Q: What does r2SCAN+rVV10 give for Ba<sub>3</sub>Zn<sub>2</sub>Sb<sub>2</sub>As<sub>2</sub> (space group C2/m)?
A: The ⟨V<sub>Bader</sub>⟩(Ba) is 28.6 Å³, the ⟨V<sub>Bader</sub>⟩(Zn) is 17.3 Å³, the ⟨V<sub>Bader</sub>⟩(Sb) is 40.4 Å³ and the ⟨V<sub>Bader</sub>⟩(As) is 36.4 Å³.

Task: estimate the r2SCAN+U result for Rb4NaNi3F12 (space group Im-3m).
Answer: ⟨V<sub>Bader</sub>⟩(Rb) 21.8 Å³, ⟨V<sub>Bader</sub>⟩(Na) 7.5 Å³, ⟨V<sub>Bader</sub>⟩(Ni) 8.3 Å³ and ⟨V<sub>Bader</sub>⟩(F) 13.3 Å³

Task: estimate the DFT-r2SCAN result for Ba<sub>3</sub>Pd<sub>2</sub>Ag<sub>3</sub> intermetallic (space group Cmcm).
Answer: ⟨V<sub>Bader</sub>⟩(Ba) 29.3 Å³, ⟨V<sub>Bader</sub>⟩(Pd) 29.8 Å³ and ⟨V<sub>Bader</sub>⟩(Ag) 30.5 Å³

Q: What does r2SCAN+rVV10 give for TlPbO2Br (space group P21/m)?
A: The ⟨V<sub>Bader</sub>⟩(Tl) is 18.3 Å³, the ⟨V<sub>Bader</sub>⟩(Pb) is 25.5 Å³, the ⟨V<sub>Bader</sub>⟩(Br) is 33.8 Å³ and the ⟨V<sub>Bader</sub>⟩(O) is 13.9 Å³.

Q: What does r2SCAN+rVV10 give for Li<sub>4</sub>MnSn<sub>2</sub>Se<sub>7</sub> (lithium manganese tin selenide) (space group Cc)?
A: The ⟨V<sub>Bader</sub>⟩(Li) is 3.8 Å³, the ⟨V<sub>Bader</sub>⟩(Mn) is 15.5 Å³, the ⟨V<sub>Bader</sub>⟩(Sn) is 21.1 Å³ and the ⟨V<sub>Bader</sub>⟩(Se) is 39.9 Å³.

Q: What does DFT-r2SCAN give for Li<sub>2</sub>CdZnP<sub>2</sub> (lithium cadmium zinc phosphide) (space group R3m)?
A: The ⟨V<sub>Bader</sub>⟩(Li) is 3.5 Å³, the ⟨V<sub>Bader</sub>⟩(Cd) is 21.3 Å³, the ⟨V<sub>Bader</sub>⟩(Zn) is 16.0 Å³ and the ⟨V<sub>Bader</sub>⟩(P) is 29.4 Å³.

Task: estimate the DFT-r2SCAN result for ZrInSn<sub>2</sub> intermetallic (space group P4/mmm).
Answer: ⟨V<sub>Bader</sub>⟩(Zr) 17.4 Å³, ⟨V<sub>Bader</sub>⟩(In) 23.0 Å³ and ⟨V<sub>Bader</sub>⟩(Sn) 27.2 Å³

Q: What does DFT-r2SCAN give for ordered Ba<sub>0.5</sub>Ca<sub>0.5</sub>Ga (space group Cmcm)?
A: The ⟨V<sub>Bader</sub>⟩(Ba) is 39.3 Å³, the ⟨V<sub>Bader</sub>⟩(Ca) is 38.9 Å³ and the ⟨V<sub>Bader</sub>⟩(Ga) is 30.3 Å³.

Q: What does r2SCAN+rVV10 give for In3Sc2Te6U (space group C2/m, #12)?
A: The ⟨V<sub>Bader</sub>⟩(Sc) is 12.3 Å³, the ⟨V<sub>Bader</sub>⟩(In) is 29.0 Å³, the ⟨V<sub>Bader</sub>⟩(U) is 24.0 Å³ and the ⟨V<sub>Bader</sub>⟩(Te) is 41.0 Å³.

Q: What does DFT-r2SCAN give for Na<sub>2</sub>PdF<sub>6</sub> (sodium palladium fluoride) (space group P321)?
A: The ⟨V<sub>Bader</sub>⟩(Na) is 8.3 Å³, the ⟨V<sub>Bader</sub>⟩(Pd) is 10.4 Å³ and the ⟨V<sub>Bader</sub>⟩(F) is 16.3 Å³.

Q: What does r2SCAN+rVV10 give for KSe<sub>3</sub> (potassium selenide) (space group C2)?
A: The ⟨V<sub>Bader</sub>⟩(K) is 22.0 Å³ and the ⟨V<sub>Bader</sub>⟩(Se) is 33.2 Å³.

Task: estimate the DFT-r2SCAN result for NiRu<sub>3</sub>P<sub>4</sub> (nickel ruthenium phosphide) (space group Pm).
Answer: ⟨V<sub>Bader</sub>⟩(Ni) 10.3 Å³, ⟨V<sub>Bader</sub>⟩(Ru) 13.7 Å³ and ⟨V<sub>Bader</sub>⟩(P) 13.7 Å³

Q: What does r2SCAN+rVV10 give for Rb<sub>2</sub>Zn<sub>2</sub>SnTe<sub>4</sub> (rubidium zinc tin telluride) (space group C2/m)?
A: The ⟨V<sub>Bader</sub>⟩(Rb) is 30.0 Å³, the ⟨V<sub>Bader</sub>⟩(Zn) is 16.6 Å³, the ⟨V<sub>Bader</sub>⟩(Sn) is 24.9 Å³ and the ⟨V<sub>Bader</sub>⟩(Te) is 45.6 Å³.

Task: estimate the DFT-r2SCAN result for ordered Ta<sub>0.5</sub>Nb<sub>0.5</sub> (space group Cmmm).
Answer: ⟨V<sub>Bader</sub>⟩(Ta) 18.8 Å³ and ⟨V<sub>Bader</sub>⟩(Nb) 17.3 Å³

Q: What does DFT-r2SCAN give for IrInSn3 (space group Pmma)?
A: The ⟨V<sub>Bader</sub>⟩(Ir) is 23.7 Å³, the ⟨V<sub>Bader</sub>⟩(In) is 22.7 Å³ and the ⟨V<sub>Bader</sub>⟩(Sn) is 25.3 Å³.

Q: What does DFT-r2SCAN give for AgNiS<sub>2</sub> (silver nickel sulfide) (space group R-3m)?
A: The ⟨V<sub>Bader</sub>⟩(Ag) is 22.8 Å³, the ⟨V<sub>Bader</sub>⟩(Ni) is 9.3 Å³ and the ⟨V<sub>Bader</sub>⟩(S) is 19.5 Å³.

Q: What does DFT-r2SCAN give for ordered Ba<sub>1.5</sub>Ca<sub>0.5</sub>Si (space group Ibam)?
A: The ⟨V<sub>Bader</sub>⟩(Ba) is 33.9 Å³, the ⟨V<sub>Bader</sub>⟩(Ca) is 16.4 Å³ and the ⟨V<sub>Bader</sub>⟩(Si) is 53.4 Å³.

Task: estimate the DFT-r2SCAN result for Ti4Mn3Rh (space group Pmmm).
Answer: ⟨V<sub>Bader</sub>⟩(Ti) 10.0 Å³, ⟨V<sub>Bader</sub>⟩(Mn) 16.4 Å³ and ⟨V<sub>Bader</sub>⟩(Rh) 20.5 Å³

Task: estimate the DFT-r2SCAN result for Y<sub>2</sub>OsB<sub>6</sub> (yttrium osmium boride) (space group Pbam).
Answer: ⟨V<sub>Bader</sub>⟩(Y) 12.4 Å³, ⟨V<sub>Bader</sub>⟩(Os) 16.4 Å³ and ⟨V<sub>Bader</sub>⟩(B) 9.2 Å³

Task: estimate the DFT-r2SCAN result for Ca<sub>4</sub>CrN<sub>4</sub> (calcium chromium nitride) (space group Pnma).
Answer: ⟨V<sub>Bader</sub>⟩(Ca) 13.6 Å³, ⟨V<sub>Bader</sub>⟩(Cr) 14.5 Å³ and ⟨V<sub>Bader</sub>⟩(N) 19.9 Å³

Task: estimate the DFT-r2SCAN result for ZrTi<sub>2</sub>Fe intermetallic (space group P4/mmm).
Answer: ⟨V<sub>Bader</sub>⟩(Zr) 21.9 Å³, ⟨V<sub>Bader</sub>⟩(Ti) 13.2 Å³ and ⟨V<sub>Bader</sub>⟩(Fe) 18.8 Å³

Q: What does r2SCAN+rVV10 give for MgCdSeS (space group P3m1)?
A: The ⟨V<sub>Bader</sub>⟩(Mg) is 6.7 Å³, the ⟨V<sub>Bader</sub>⟩(Cd) is 21.0 Å³, the ⟨V<sub>Bader</sub>⟩(Se) is 35.5 Å³ and the ⟨V<sub>Bader</sub>⟩(S) is 38.5 Å³.

Task: estimate the DFT-r2SCAN result for Ca2H6Mn (space group Fm-3m, #225).
Answer: ⟨V<sub>Bader</sub>⟩(Ca) 12.9 Å³, ⟨V<sub>Bader</sub>⟩(Mn) 11.3 Å³ and ⟨V<sub>Bader</sub>⟩(H) 8.6 Å³

Q: What does DFT-r2SCAN give for Pd<sub>8</sub>PtBi<sub>2</sub> intermetallic (space group Immm)?
A: The ⟨V<sub>Bader</sub>⟩(Pd) is 16.5 Å³, the ⟨V<sub>Bader</sub>⟩(Pt) is 17.5 Å³ and the ⟨V<sub>Bader</sub>⟩(Bi) is 20.3 Å³.

Q: What does r2SCAN+rVV10 give for LaBiS (space group I4/mmm)?
A: The ⟨V<sub>Bader</sub>⟩(La) is 22.3 Å³, the ⟨V<sub>Bader</sub>⟩(Bi) is 31.6 Å³ and the ⟨V<sub>Bader</sub>⟩(S) is 29.5 Å³.

Q: What does DFT-r2SCAN give for EuCd11 (space group I41/amd)?
A: The ⟨V<sub>Bader</sub>⟩(Eu) is 24.4 Å³ and the ⟨V<sub>Bader</sub>⟩(Cd) is 22.7 Å³.

Q: What does DFT-r2SCAN give for orthorhombic perovskite gadolinium orthogallate?
A: The ⟨V<sub>Bader</sub>⟩(Gd) is 13.8 Å³, the ⟨V<sub>Bader</sub>⟩(Ga) is 6.8 Å³ and the ⟨V<sub>Bader</sub>⟩(O) is 11.8 Å³.

Task: estimate the DFT-r2SCAN result for LaPd<sub>2</sub>Ga<sub>4</sub> intermetallic (space group Pnma).
Answer: ⟨V<sub>Bader</sub>⟩(La) 22.6 Å³, ⟨V<sub>Bader</sub>⟩(Pd) 20.9 Å³ and ⟨V<sub>Bader</sub>⟩(Ga) 16.4 Å³

Q: What does r2SCAN+U give for CoRh<sub>2</sub>IrO<sub>8</sub> (cobalt rhodium iridium oxide) (space group P2/m)?
A: The ⟨V<sub>Bader</sub>⟩(Co) is 7.3 Å³, the ⟨V<sub>Bader</sub>⟩(Rh) is 10.6 Å³, the ⟨V<sub>Bader</sub>⟩(Ir) is 11.2 Å³ and the ⟨V<sub>Bader</sub>⟩(O) is 10.1 Å³.

Task: estimate the DFT-r2SCAN result for CaZrZn<sub>2</sub> intermetallic (space group P4/mmm).
Answer: ⟨V<sub>Bader</sub>⟩(Ca) 14.9 Å³, ⟨V<sub>Bader</sub>⟩(Zr) 17.4 Å³ and ⟨V<sub>Bader</sub>⟩(Zn) 25.6 Å³

Task: estimate the r2SCAN+rVV10 result for GeSi<sub>2</sub>Se<sub>6</sub> (space group C2/c).
Answer: ⟨V<sub>Bader</sub>⟩(Ge) 15.9 Å³, ⟨V<sub>Bader</sub>⟩(Si) 8.7 Å³ and ⟨V<sub>Bader</sub>⟩(Se) 33.4 Å³

Q: What does r2SCAN+U give for Fe<sub>2</sub>ScO<sub>2</sub>(BO<sub>3</sub>) (space group Pbam)?
A: The ⟨V<sub>Bader</sub>⟩(Fe) is 9.6 Å³, the ⟨V<sub>Bader</sub>⟩(Sc) is 8.2 Å³, the ⟨V<sub>Bader</sub>⟩(B) is 1.6 Å³ and the ⟨V<sub>Bader</sub>⟩(O) is 13.1 Å³.